Simulation summary

Compound & Space group & Case & Theory & Remark & Result \\
\hline
Lu-Au compound LuAu₄ & I4/m & - & r²SCAN & - & distance to the convex hull 0.0 meV per atom; E_coh per atom 4.22 eV atom⁻¹; DOS at EF 0.27 per eV per atom; bare linear specific-heat coefficient γb 3.20 mJ/(mol K²); density 17.25 g/cm3; formation energy per atom including spin-orbit coupling -0.627 eV atom⁻¹ \\
amorphous Fe70Co20B10 & - & - & r²SCAN & a learned potential made the glass; some cells are partly ordered & vibrational entropy S_vib at 300 K 3.32 k_B per atom; zero-point energy 42.0 meV per atom \\
Ir-Co compound IrCo₅ & P6̄2m & shear strain of +3.6% between the [11̄00] and [0001] directions & PBEsol+DMFT & - & electronic specific-heat coefficient γ 68.10 mJ/(mol K²) \\
CrRhNi6 & Fmmm & - & PBEsol+DMFT & - & electronic specific-heat coefficient γ 44.048 mJ/(mol K²) \\